{"formula": "Fm-3m Ag(110) on Ibam SiSe2(010), fit 4", "xc": "r2SCAN+rVV10", "remark": "this method failed a lab check: work of separation", "work of interfacial separation [J m-2]": 0.498}
{"formula": "Fm-3m TiC(100) on P-3m1 Sb2Te(0001)", "xc": "r2SCAN+rVV10", "work of interfacial separation [J m-2]": 0.61, "minimum interfacial distance [Å]": 2.25, "Φ(TiC) − Φ(Sb2Te) [eV]": 0.29}